Formula; Space group; Method; VRH shear modulus G [GPa]; Modulus of elasticity (Hill average) [GPa]; Elastic tensor component C11 [GPa]; Elastic tensor component C12 [GPa]; Elastic tensor component C13 [GPa]; Elastic tensor component C33 [GPa]
HfIr4Al3; P4/mmm; PET-OMat-S (machine-learned potential); 104.6; 270.6; 335.3; 157.3; 164.5; 328.7